DFT results

Compound  Symmetry  Functional  Result
ordered Mg0.25Hg0.25Zn0.5O  P3m1, no. 156  r2SCAN  cell volume V 104.1 Å³; number of atoms in the cell 8
Na2Li3AuS3  C2/m  r2SCAN  cell volume V 680.8 Å³; number of formula units Z 4
chalcopyrite AgGaSe2  I-42d  r2SCAN  cell volume V 397.9 Å³; number of atoms in the cell 16
Rb2InScF6  Fm-3m, no. 225  PET-MAD-S 1.6 (machine-learned potential)  cell volume V (40 atoms) 774.9 Å³
Sc4ZrTaCo6  I4/mmm  HSE06  cell volume V 389.1 Å³; number of atoms in the cell 24
gray As  -  HSE06+D3(BJ)  cell volume V (hexagonal axes) 120.9 Å³; number of atoms in the cell 6
GeBiS  C2/m, no. 12  rev-vdW-DF2  cell volume V 323.4 Å³; number of formula units Z 4; volume per atom 26.95 Å³
Ca2Ir2AlSi  P4mm, no. 99  revTPSS  cell volume V 123.3 Å³; number of formula units Z 1
B2 RuAl  Pm-3m, no. 221  LDA  cell volume V 25.85 Å³; number of atoms in the cell 2; volume per atom 12.93 Å³
LuInAl2O6  R3, no. 146  MACE-MPA-0 (machine-learned potential)  cell volume V (hexagonal axes, Z = 3) 315.5 Å³; volume per atom 10.52 Å³
SrIn4AgPd2  Immm, no. 71  r²SCAN+SOC  cell volume V 358.8 Å³; number of atoms in the cell 16
ScTa3N6  C2  r2SCAN  cell volume V (Z = 2) 249.6 Å³; volume per atom 12.48 Å³